First-principles data

When SnGe2SiO8 [Pmmm] is calculated with rigid-ion Morse (force field), the conventional cell volume (24 atoms) is 234.3 Å³.

When HfV2O6 [C2/m] is calculated with r2SCANh, the unit cell volume is 243.0 Å³, the number of atoms in the cell is 18 and the volume per atom is 13.50 Å³.

When ordered BiIn0.5Ga0.5O3 [P-3m1] is calculated with DFT-PBEsol, the volume of the conventional unit cell (10 atoms) is 147.9 Å³.

We ran DFT-r2SCAN on In3Al2As5 [R3m] and found that its unit cell volume (hexagonal axes) is 784.9 Å³, its number of formula units Z is 3 and its volume per atom is 26.16 Å³.

When Au2CdSiS3Te [Cm] is calculated with CAM-B3LYP, the unit cell volume is 403.2 Å³ and the number of atoms in the cell is 16.

When Zn2SO [P-4m2] is calculated with WC, the unit-cell volume (4 atoms) is 60.50 Å³.

We ran SevenNet-0 (machine-learned potential) on La2RuAlO6 [I4/m] and found that its conventional cell volume (Z = 2) is 239.5 Å³.

We ran DFT-r2SCAN on Ta2O2(Se2O5)(SeO3)2 [Pc] and found that its unit cell volume is 544.2 Å³ and its number of formula units Z is 2.

We ran DFT-r2SCAN on chalcopyrite lithium gallium ditelluride and found that its conventional cell volume is 480.6 Å³ and its number of formula units Z is 4.

We ran DFT-r2SCAN on LiV3B8 [P6/mmm] and found that its unit cell volume is 97.32 Å³ and its number of formula units Z is 1.

We ran DFT-r2SCAN on Mo2C [Pnnm] and found that its unit cell volume (6 atoms) is 74.36 Å³.

When lead metaantimonate (PbSb2O6) [P-31m] is calculated with PET-MAD-S 1.6 (machine-learned potential), the unit cell volume is 133.6 Å³ and the number of formula units Z is 1.

We ran WC on Ga3AlP3As [Cm] and found that its unit cell volume is 338.2 Å³ and its number of formula units Z is 2.

We ran MACE-MPA-0 (machine-learned potential) on Ge2Bi2Te5 [Cm] and found that its cell volume is 607.2 Å³ and its number of atoms in the cell is 18.

We ran PBE+U on InMnZrF7 [Cmcm] and found that its unit cell volume is 632.0 Å³ and its number of atoms in the cell is 40.

We ran DFT-PBEsol on CuPdAgIn [Pmm2] and found that its volume of the conventional unit cell is 125.4 Å³ and its number of atoms in the cell is 8.